tetragonal CaCrO2 in P4/mmm, No. 123 (on the lattice of CaCuO2) was studied in LDA, where its magnetic moment per atom equals 0.47 μ_B/atom. Within r2SCAN, Ca5GaAl2 in I4/mcm is found to have a m(Ga) of -0.08 μB. Within r2SCAN+SOC, mobile electrons in trigonal YAg2ScO4 in P-3m1, No. 164 is found to have an absolute Seebeck coefficient S(T = 900 K) at doping level N = 1e+18 cm⁻³ of -594 μV/K, an absolute Seebeck coefficient S(T = 900 K) at doping level N = 1e+19 cm⁻³ of -397 μV/K and an absolute Seebeck coefficient S(T = 900 K) at doping level N = 1e+20 cm⁻³ of -206 μV/K. the crystalline Ir3Nb–a-ZrO2 interface, with 2 interfacial O atoms per nm² was studied in r2SCAN (remark: a learned potential made the glass), where its separated-electrode WF equals 5.142 eV and its unrelaxed work of separation equals 2.840 J m⁻². Within r2SCAN, F on O's site next to a vacancy of Hf in HfZrO4 in Pc (an ordered alloy) (remark: F_O–v_Hf can rearrange into a lower defect) is found to have a metastable (-1/-2) charge transition level above the VBM of 0.97 eV and a metastable (-2/-3) charge transition level above the VBM of 0.69 eV. Antisite O on the S sublattice in tetragonal Cd5OS4 in I-4m2, No. 119 (site 4f at 0 0.5 0.66, in the growth that favours it most) was studied in r2SCAN with HSE06 band edges, where its midgap formation energy equals 0.24 eV. cubic Sr2NF in Fd-3m, No. 227 was studied in r2SCAN, where its static dielectric constant κ equals 21.0. TlDyP2Se6 in P21 was studied in r2SCAN+rVV10 (remark: 4f levels left out), where its ΔE_hull equals 0.0 meV/atom, its density equals 5.81 g cm⁻³ and its formation enthalpy with spin-orbit coupling equals -0.748 eV atom⁻¹. Within r2SCAN with HSE06 band edges, O vacancy in Pr4Ga2O9 in P21/c (site 4e at 0.42 0.0 0.11) (remark: further charges may be stable; 4f levels left out) is found to have a (+2/+1) charge transition level above the VBM of 3.46 eV, a (+2/+1) charge transition level below the CBM of 1.69 eV, a (+1/0) charge transition level above the VBM of 4.43 eV and a (+1/0) charge transition level below the CBM of 0.72 eV. Within r2SCAN, orthorhombic ScFeC in Cmmm, No. 65 is found to have a magnetic moment per atom of 0.00 μ_B/atom. monoclinic PtSnO4 in P2/m, No. 10 was studied in r2SCAN (remark: without LO-TO splitting), where its top zone-centre optical mode equals 786 cm^-1. Within r2SCAN, LaCu5 in F-43m is found to have an average partial charge on lanthanum by Bader partitioning of 1.35 e and an average partial charge on copper by Bader partitioning of -0.27 e. Within r2SCAN, orthorhombic Pd5In2Al in Pbam, No. 55 is found to have a formation energy from the elements of -0.67 eV atom⁻¹. Within MACE-MPA-0 (machine-learned potential), tetragonal Nb3Zn2 in I4/mmm, No. 139 (remark: without LO-TO splitting) is found to have a top zone-centre optical mode of 195 cm^-1. Within r2SCAN, orthorhombic Ca4AlSn3 in Pmm2, No. 25 is found to have a CIELAB lightness L* of 73, a CIELAB red-green coordinate a* of -5, a b* (CIELAB color) of -1 and a CIE 1976 a,b chroma of 5. Within r2SCAN, Sc6CrRu5 in Cmmm is found to have a mean Sc Bader volume of 10.3 Å3, a mean Cr Bader volume of 18.0 Å3 and a mean Ru Bader volume of 24.0 Å3.